Computed values

Boltzmann equation in r2SCAN+rVV10 run on SnZnSbP [Cc] finished: share of the lattice thermal conductivity that is tunnelling between modes at 300 K by the Boltzmann equation in r2SCAN = 1.00 %, ratio of the lattice thermal conductivity in r2SCAN with dispersion forces at 300 K in the best direction to that in the worst = 1.04, lattice thermal conductivity in r2SCAN with dispersion forces at 300 K in the worst direction = 13.16 W/(m K), mean width of the phonons, as a share of their frequency, in r2SCAN with dispersion forces at 300 K = 0.5 %, mean lattice thermal conductivity at 300 K by the Boltzmann equation in r2SCAN = 13.40 W/(m K)
Boltzmann equation in r2SCAN run on La2Ba2O5 [Cmce] finished: share of the lattice thermal conductivity that is tunnelling between modes at 300 K by the Boltzmann equation in r2SCAN = 29.37 %, ratio of the best direction's lattice thermal conductivity to the worst's at 300 K by the Boltzmann equation in r2SCAN = 1.27, lattice thermal conductivity in its worst direction at 300 K by the Boltzmann equation in r2SCAN = 1.53 W/(m K), mean width of the phonons, as a share of their frequency, at 300 K by the Boltzmann equation in r2SCAN = 5.68 %, mean lattice thermal conductivity in r2SCAN at 300 K = 1.76 W/(m K)
Boltzmann equation in r2SCAN run on BiSrO3 [P2_1/c] finished: share of the lattice thermal conductivity that is tunnelling between modes at 300 K by the Boltzmann equation in r2SCAN = 28.89 %, ratio of the best direction's lattice thermal conductivity to the worst's at 300 K by the Boltzmann equation in r2SCAN = 1.07, lattice thermal conductivity in its worst direction at 300 K by the Boltzmann equation in r2SCAN = 1.83 W/(m K), mean width of the phonons, as a share of their frequency, at 300 K by the Boltzmann equation in r2SCAN = 5.57 %, mean lattice thermal conductivity at 300 K by the Boltzmann equation in r2SCAN = 1.90 W/(m K)
Boltzmann equation in r2SCAN run on wurtzite-derived beryllium silicon nitride finished: share of the lattice thermal conductivity that is tunnelling between modes at 300 K by the Boltzmann equation in r2SCAN = 0.16 %, ratio of the best direction's lattice thermal conductivity to the worst's at 300 K by the Boltzmann equation in r2SCAN = 1.04, lattice thermal conductivity in r2SCAN at 300 K in the worst direction = 141 W/(m K), mean width of the phonons, as a share of their frequency, at 300 K by the Boltzmann equation in r2SCAN = 0.16 %, mean lattice thermal conductivity at 300 K by the Boltzmann equation in r2SCAN = 144.46 W/(m K)